Simulation summary

PBEsol+DMFT predicts that MgCuZn2Se4 [I-42m] has a coefficient of the T-linear term in the electronic heat capacity of 9.856 mJ/(mol K²).

PBEsol+DMFT gives MnCo3Pd [Imm2] a coefficient of the T-linear term in the electronic heat capacity of 67.00 mJ/(mol K²).

PBEsol+DMFT predicts that TiMnGaC(10-10) [P6_3mc, hexagonal] (5.1 Å thin film) has a coefficient of the T-linear term in the electronic heat capacity of 36.400 mJ/(mol K²).

DFT-r2SCAN gives Na5CmO5 [C2/m] an E_above_hull of 0.0 meV per atom, an atomisation energy per atom of 4.05 eV/atom, an electronic density of states at the Fermi level N(E_F) of 0.19 per eV per atom, a Sommerfeld constant without mass enhancement of 0.55 ×10⁻⁴ k_B/K per atom, a ρ_calc of 4.74 g/cm³ and a total moment μ_tot of 5 μB per formula unit.

PBEsol+DMFT gives Si3Ni2 [I4/mmm] a coefficient of the T-linear term in the electronic heat capacity of 5.020 mJ/(mol K²).

DFT-r2SCAN predicts that Cu5Zn8 with 2/10 of the Cu sublattice occupied by Ni has a relative formation volume ΔV_f/V_elements of -3.75 %, a ΔH_f of -0.143 eV/atom and a reaction energy for formation from competing phases of 0.0015 eV/atom.

r2SCAN, harmonic, at constant volume predicts that CaPrNiAlO6 [R3, rhombohedral] (element: Ni) has a constant-volume heat capacity at 298 K (r2SCAN, harmonic approximation) of 190 J/(mol K).

r2SCAN+rVV10 predicts that HgNbCl4 [P4/mcc, tetragonal] has an E_above_hull of 84 meV per atom, an atomisation energy per atom of 3.39 eV/atom, an electronic density of states at the Fermi level N(E_F) of 0.08 per eV per atom, a Sommerfeld constant without mass enhancement of 1.14 mJ/(mol K²), a ρ_calc of 4.93 g/cm³ and an energy of formation including the spin-orbit interaction of -1.257 eV/atom.

DFT-r2SCAN gives CsCl-type YbMg an E_above_hull of 2 meV per atom, an atomisation energy per atom of 1.97 eV/atom, an electronic density of states at the Fermi level N(E_F) of 1.16 per eV per atom, a Sommerfeld constant without mass enhancement of 5.50 mJ/(mol K²), a ρ_calc of 5.71 g/cm³ and an energy of formation including the spin-orbit interaction of -0.104 eV/atom.

DFT-r2SCAN gives NaCaAlF6·H2O [P21/c] an entropy of lattice vibrations at 50 K of 11 J/(mol K), an entropy of lattice vibrations at 100 K of 53 J/(mol K), an entropy of lattice vibrations at 200 K of 146 J/(mol K), an entropy of lattice vibrations at 298 K of 227 J/(mol K), an entropy of lattice vibrations at 600 K of 396 J/(mol K) and an entropy of lattice vibrations at 1000 K of 533 J/(mol K).

PET-OMAD-S (machine-learned potential) gives CuGaSn [F-43m, cubic] a min. optical phonon freq. at Γ (imag. as negative) of 130.7 cm-1, an orientation-averaged linear thermal expansion coefficient α_L(300 K) of 22.15 ×10⁻⁶ K⁻¹, a mode-averaged Grüneisen parameter at T = 300 K of 2.259, a constant-pressure heat capacity (Cp) at 300 K of 75.72 J/(mol K) and a 298.15 K entropy of 123.48 J/(mol K).

PBEsol+DMFT predicts that Ni3P2 [P-4m2] (+3% uniaxial strain along [100], other dimensions held) has a coefficient of the T-linear term in the electronic heat capacity of 10.100 mJ/(mol K²).

PBEsol+DMFT gives Ti3In2 [R-3m] a coefficient of the T-linear term in the electronic heat capacity of 22.400 mJ/(mol K²).

DFT-r2SCAN gives NiRh3Pt4 [I4/mmm, tetragonal] an E_above_hull of 18 meV per atom, an atomisation energy per atom of 5.51 eV/atom, an electronic density of states at the Fermi level N(E_F) of 1.22 per eV per atom, a Sommerfeld constant without mass enhancement of 23.04 mJ/(mol K²), a ρ_calc of 16.7 g/cm³ and an energy of formation including the spin-orbit interaction of -0.047 eV/atom.

r2SCAN+rVV10 predicts that La8Ir3PdTe4 [R-3m, rhombohedral] has an E_above_hull of 39 meV per atom, an atomisation energy per atom of 5.73 eV/atom, an electronic density of states at the Fermi level N(E_F) of 0.80 per eV per atom, a Sommerfeld constant without mass enhancement of 30.2 mJ/(mol K²), a ρ_calc of 7.92 g/cm³ and an energy of formation including the spin-orbit interaction of -1.270 eV/atom.

r2SCAN+U+rVV10 gives W6PCl17 [C2] an entropy of lattice vibrations at 50 K of 106 J/(mol K), an entropy of lattice vibrations at 100 K of 278 J/(mol K), an entropy of lattice vibrations at 200 K of 569 J/(mol K), an entropy of lattice vibrations at 298 K of 778 J/(mol K), an entropy of lattice vibrations at 600 K of 1176 J/(mol K) and an entropy of lattice vibrations at 1000 K of 1476 J/(mol K).